First-principles data

Pt2PdGe (space group Fmmm), on the lattice of Pt2NiGe by PBEsol -> theoretical band gap Eg 0.00 eV
trigonal Rb3CmV2O8 (space group P-3m1) by r2SCAN -> Cm spin moment magnitude (with SOC) 6.18 μB
tetragonal MgSiAs2(101)/cubic CdS(110) by r2SCAN+rVV10 -> ideal work of separation 0.95 J m-2, shortest nearest-neighbor distance across the interface 2.25 Å, interfacial dipole -0.51 eV
cubic B6O12TeZn4 (space group I-43m) by r2SCAN -> average on-site force constant of Zn 182 N/m, average on-site force constant of B 465 N/m, average on-site force constant of O 388 N/m, average on-site force constant of Te 182 N/m